{"formula": "Mg2GeS4", "sg": "I-42m, #121", "case": "T = 600 K", "xc": "r2SCAN meta-GGA", "phonon thermal conductivity along the a axis [W m-1 K-1]": 2.8, "lattice thermal conductivity along [010] [W m-1 K-1]": 2.8, "κ_lat (c axis) [W m-1 K-1]": 3.8}
{"formula": "BeCN2", "sg": "I-4m2, #119", "case": "T = 600 K", "xc": "r2SCAN meta-GGA", "phonon thermal conductivity along the a axis [W m-1 K-1]": 23, "lattice thermal conductivity along [010] [W m-1 K-1]": 23, "κ_lat (c axis) [W m-1 K-1]": 20}
{"formula": "ordered Sr0.2Ca0.8O", "sg": "C2/m, #12", "case": "T = 600 K", "xc": "r2SCAN meta-GGA", "lattice contribution to the thermal conductivity [W m-1 K-1]": 3.8, "lattice thermal conductivity without isotope scattering [W m-1 K-1]": 3.8, "lattice contribution to the thermal conductivity with 100 nm grains [W m-1 K-1]": 3.0, "lattice thermal diffusivity α_L [mm²/s]": 1.4, "C_V/V [MJ/(m³ K)]": 2.75, "heat-capacity-weighted mean anharmonic linewidth relative to frequency (%)": 5.0}
{"formula": "In4Se3S2", "sg": "C2/m, #12", "case": "T = 300 K", "xc": "r2SCAN+rVV10", "remark": "metallic, and in good metals electrons carry most of the heat; the lattice part leaves out scattering by electrons, so may be too high", "lattice contribution to the thermal conductivity [W m-1 K-1]": 1.5, "lattice thermal conductivity without isotope scattering [W m-1 K-1]": 1.5, "lattice contribution to the thermal conductivity with 100 nm grains [W m-1 K-1]": 1.2, "lattice thermal diffusivity α_L [mm²/s]": 0.92, "C_V/V [MJ/(m³ K)]": 1.63, "heat-capacity-weighted mean anharmonic linewidth relative to frequency (%)": 3.0}
{"formula": "FeGe(BO3)2", "sg": "P-1, #2", "case": "T = 300 K", "xc": "r2SCAN+U", "lattice contribution to the thermal conductivity [W m-1 K-1]": 16, "lattice thermal conductivity without isotope scattering [W m-1 K-1]": 16, "lattice contribution to the thermal conductivity with 100 nm grains [W m-1 K-1]": 10, "lattice thermal diffusivity α_L [mm²/s]": 5.6, "C_V/V [MJ/(m³ K)]": 2.81, "heat-capacity-weighted mean anharmonic linewidth relative to frequency (%)": 0.93}
{"formula": "LuScO3", "sg": "P63cm, #185", "case": "T = 300 K", "measured": "LuScO3 (cubic sesquioxide, Ia-3): thermal conductivity 3.9 W/(m K) (single crystal, undoped)", "xc": "r2SCAN meta-GGA", "phonon thermal conductivity along the a axis [W m-1 K-1]": 9.7, "lattice thermal conductivity along [010] [W m-1 K-1]": 9.7, "κ_lat (c axis) [W m-1 K-1]": 8.7}
{"formula": "BaCa2Se3", "sg": "P-3m1, #164", "case": "T = 600 K", "xc": "r2SCAN+rVV10", "phonon thermal conductivity along the a axis [W m-1 K-1]": 2.5, "lattice thermal conductivity along [010] [W m-1 K-1]": 2.5, "κ_lat (c axis) [W m-1 K-1]": 2.2}
{"formula": "ordered FeSe1.5S0.5", "sg": "Pm, #6", "case": "T = 600 K", "xc": "r2SCAN meta-GGA", "lattice contribution to the thermal conductivity [W m-1 K-1]": 11, "lattice thermal conductivity without isotope scattering [W m-1 K-1]": 12, "lattice contribution to the thermal conductivity with 100 nm grains [W m-1 K-1]": 8.1, "lattice thermal diffusivity α_L [mm²/s]": 4.3, "C_V/V [MJ/(m³ K)]": 2.56, "heat-capacity-weighted mean anharmonic linewidth relative to frequency (%)": 0.63}
{"formula": "GaSnON", "sg": "Pca21", "case": "at 300 K", "xc": "r2SCAN+rVV10", "lattice contribution to the thermal conductivity [W m-1 K-1]": 24, "lattice thermal conductivity without isotope scattering [W m-1 K-1]": 25, "lattice contribution to the thermal conductivity with 100 nm grains [W m-1 K-1]": 7.7, "lattice thermal diffusivity α_L [mm²/s]": 12, "C_V/V [MJ/(m³ K)]": 2.06, "heat-capacity-weighted mean anharmonic linewidth relative to frequency (%)": 0.57}
{"formula": "CaV2O5", "sg": "Pmmn", "case": "at 300 K", "xc": "r2SCAN+U", "lattice contribution to the thermal conductivity [W m-1 K-1]": 6.4, "lattice thermal conductivity without isotope scattering [W m-1 K-1]": 6.4, "lattice contribution to the thermal conductivity with 100 nm grains [W m-1 K-1]": 5.0, "lattice thermal diffusivity α_L [mm²/s]": 2.6, "C_V/V [MJ/(m³ K)]": 2.44, "heat-capacity-weighted mean anharmonic linewidth relative to frequency (%)": 1.6}
{"formula": "IrP2O7", "sg": "P-1", "case": "at 300 K", "xc": "r2SCAN meta-GGA", "phonon thermal conductivity along the a axis [W m-1 K-1]": 8.2, "lattice thermal conductivity along [010] [W m-1 K-1]": 7.5, "κ_lat (c axis) [W m-1 K-1]": 6.9}
{"formula": "SrBi2Se4", "sg": "R-3m, #166", "case": "T = 300 K", "xc": "r2SCAN+rVV10", "phonon thermal conductivity along the a axis [W m-1 K-1]": 2.9, "lattice thermal conductivity along [010] [W m-1 K-1]": 2.9, "κ_lat (c axis) [W m-1 K-1]": 0.85}
{"formula": "YbOBr", "sg": "P4/nmm, #129", "case": "T = 600 K", "xc": "r2SCAN+rVV10", "phonon thermal conductivity along the a axis [W m-1 K-1]": 4.1, "lattice thermal conductivity along [010] [W m-1 K-1]": 4.1, "κ_lat (c axis) [W m-1 K-1]": 0.34}
{"formula": "Cs2LiVO4", "sg": "Cmc21, #36", "case": "T = 300 K", "xc": "r2SCAN meta-GGA", "phonon thermal conductivity along the a axis [W m-1 K-1]": 1.4, "lattice thermal conductivity along [010] [W m-1 K-1]": 0.69, "κ_lat (c axis) [W m-1 K-1]": 0.96}
{"formula": "SrFe(PO4)F2", "sg": "P21/c", "case": "at 300 K", "xc": "r2SCAN+U", "phonon thermal conductivity along the a axis [W m-1 K-1]": 1.6, "lattice thermal conductivity along [010] [W m-1 K-1]": 0.86, "κ_lat (c axis) [W m-1 K-1]": 1.7}
{"formula": "Sr6Fe(CN2)2N3", "sg": "P21212, #18", "case": "T = 300 K", "xc": "r2SCAN meta-GGA", "lattice contribution to the thermal conductivity [W m-1 K-1]": 1.6, "lattice thermal conductivity without isotope scattering [W m-1 K-1]": 1.6, "lattice contribution to the thermal conductivity with 100 nm grains [W m-1 K-1]": 1.4, "lattice thermal diffusivity α_L [mm²/s]": 0.87, "C_V/V [MJ/(m³ K)]": 1.88, "heat-capacity-weighted mean anharmonic linewidth relative to frequency (%)": 4.0}
{"formula": "CaLaNiFeO6", "sg": "Pc", "case": "at 300 K", "xc": "r2SCAN+U", "lattice contribution to the thermal conductivity [W m-1 K-1]": 3.4, "lattice thermal conductivity without isotope scattering [W m-1 K-1]": 3.4, "lattice contribution to the thermal conductivity with 100 nm grains [W m-1 K-1]": 2.6, "lattice thermal diffusivity α_L [mm²/s]": 1.1, "C_V/V [MJ/(m³ K)]": 3.04, "heat-capacity-weighted mean anharmonic linewidth relative to frequency (%)": 2.8}
{"formula": "MnSiO3", "sg": "Pbcn, #60", "case": "T = 600 K", "xc": "r2SCAN+U", "lattice contribution to the thermal conductivity [W m-1 K-1]": 1.7, "lattice thermal conductivity without isotope scattering [W m-1 K-1]": 1.7, "lattice contribution to the thermal conductivity with 100 nm grains [W m-1 K-1]": 1.6, "lattice thermal diffusivity α_L [mm²/s]": 0.53, "C_V/V [MJ/(m³ K)]": 3.13, "heat-capacity-weighted mean anharmonic linewidth relative to frequency (%)": 7.9}
{"formula": "Ba2ZnMoO6", "sg": "Fm-3m", "case": "at 300 K", "xc": "r2SCAN meta-GGA", "lattice contribution to the thermal conductivity [W m-1 K-1]": 4.2, "lattice thermal conductivity without isotope scattering [W m-1 K-1]": 4.2, "lattice contribution to the thermal conductivity with 100 nm grains [W m-1 K-1]": 3.3, "lattice thermal diffusivity α_L [mm²/s]": 1.6, "C_V/V [MJ/(m³ K)]": 2.55, "heat-capacity-weighted mean anharmonic linewidth relative to frequency (%)": 2.7}
{"formula": "Sr4OF6", "sg": "P42/nmc, #137", "case": "T = 600 K", "xc": "r2SCAN meta-GGA", "phonon thermal conductivity along the a axis [W m-1 K-1]": 2.7, "lattice thermal conductivity along [010] [W m-1 K-1]": 2.7, "κ_lat (c axis) [W m-1 K-1]": 2.5}
{"formula": "Sr3GaP3", "sg": "Cmce, #64", "case": "T = 300 K", "xc": "r2SCAN+rVV10", "phonon thermal conductivity along the a axis [W m-1 K-1]": 2.3, "lattice thermal conductivity along [010] [W m-1 K-1]": 2.6, "κ_lat (c axis) [W m-1 K-1]": 2.8}
{"formula": "IrAsS", "sg": "Pca21, #29", "case": "T = 300 K", "xc": "r2SCAN meta-GGA", "lattice contribution to the thermal conductivity [W m-1 K-1]": 35, "lattice thermal conductivity without isotope scattering [W m-1 K-1]": 35, "lattice contribution to the thermal conductivity with 100 nm grains [W m-1 K-1]": 13, "lattice thermal diffusivity α_L [mm²/s]": 16, "C_V/V [MJ/(m³ K)]": 2.22, "heat-capacity-weighted mean anharmonic linewidth relative to frequency (%)": 0.21}
{"formula": "MgInGaS4", "sg": "I-4", "case": "at 300 K", "xc": "r2SCAN meta-GGA", "lattice contribution to the thermal conductivity [W m-1 K-1]": 8.2, "lattice thermal conductivity without isotope scattering [W m-1 K-1]": 8.3, "lattice contribution to the thermal conductivity with 100 nm grains [W m-1 K-1]": 4.1, "lattice thermal diffusivity α_L [mm²/s]": 5.2, "C_V/V [MJ/(m³ K)]": 1.57, "heat-capacity-weighted mean anharmonic linewidth relative to frequency (%)": 0.93}
{"formula": "GaMoF6", "sg": "R-3, #148", "case": "T = 300 K", "xc": "r2SCAN+U", "phonon thermal conductivity along the a axis [W m-1 K-1]": 9.1, "lattice thermal conductivity along [010] [W m-1 K-1]": 9.1, "κ_lat (c axis) [W m-1 K-1]": 13}
{"formula": "corundum-type Lu2S3", "case": "T = 300 K", "xc": "r2SCAN meta-GGA", "phonon thermal conductivity along the a axis [W m-1 K-1]": 6.0, "lattice thermal conductivity along [010] [W m-1 K-1]": 6.0, "κ_lat (c axis) [W m-1 K-1]": 7.7}
{"formula": "AuAlSe2", "sg": "P42/m", "case": "at 300 K", "xc": "r2SCAN+rVV10", "lattice contribution to the thermal conductivity [W m-1 K-1]": 2.3, "lattice thermal conductivity without isotope scattering [W m-1 K-1]": 2.4, "lattice contribution to the thermal conductivity with 100 nm grains [W m-1 K-1]": 1.8, "lattice thermal diffusivity α_L [mm²/s]": 1.7, "C_V/V [MJ/(m³ K)]": 1.40, "heat-capacity-weighted mean anharmonic linewidth relative to frequency (%)": 1.7}
{"formula": "Ba2YAuO6", "sg": "Fm-3m", "case": "at 300 K", "xc": "r2SCAN meta-GGA", "lattice contribution to the thermal conductivity [W m-1 K-1]": 5.3, "lattice thermal conductivity without isotope scattering [W m-1 K-1]": 5.3, "lattice contribution to the thermal conductivity with 100 nm grains [W m-1 K-1]": 4.2, "lattice thermal diffusivity α_L [mm²/s]": 2.3, "C_V/V [MJ/(m³ K)]": 2.31, "heat-capacity-weighted mean anharmonic linewidth relative to frequency (%)": 1.7}
{"formula": "AgAuAl2O4", "sg": "P-6m2, #187", "case": "T = 600 K", "xc": "r2SCAN meta-GGA", "phonon thermal conductivity along the a axis [W m-1 K-1]": 18, "lattice thermal conductivity along [010] [W m-1 K-1]": 18, "κ_lat (c axis) [W m-1 K-1]": 9.9}
{"formula": "MgBe2Te3", "sg": "Cc, #9", "case": "T = 300 K", "xc": "r2SCAN+rVV10", "phonon thermal conductivity along the a axis [W m-1 K-1]": 16, "lattice thermal conductivity along [010] [W m-1 K-1]": 15, "κ_lat (c axis) [W m-1 K-1]": 16}
{"formula": "AuCrSnSe3", "sg": "Cmcm, #63", "case": "T = 300 K", "xc": "r2SCAN meta-GGA", "remark": "metallic, and in good metals electrons carry most of the heat; the lattice part leaves out scattering by electrons, so may be too high", "phonon thermal conductivity along the a axis [W m-1 K-1]": 3.0, "lattice thermal conductivity along [010] [W m-1 K-1]": 0.95, "κ_lat (c axis) [W m-1 K-1]": 2.1}
{"formula": "chalcopyrite BeSiP2", "case": "T = 600 K", "xc": "r2SCAN meta-GGA", "phonon thermal conductivity along the a axis [W m-1 K-1]": 50, "lattice thermal conductivity along [010] [W m-1 K-1]": 50, "κ_lat (c axis) [W m-1 K-1]": 54}
{"formula": "Mg4MnTe4Se", "sg": "I-4, #82", "case": "T = 300 K", "xc": "r2SCAN+rVV10", "lattice contribution to the thermal conductivity [W m-1 K-1]": 8.1, "lattice thermal conductivity without isotope scattering [W m-1 K-1]": 8.3, "lattice contribution to the thermal conductivity with 100 nm grains [W m-1 K-1]": 3.3, "lattice thermal diffusivity α_L [mm²/s]": 6.5, "C_V/V [MJ/(m³ K)]": 1.24, "heat-capacity-weighted mean anharmonic linewidth relative to frequency (%)": 0.97}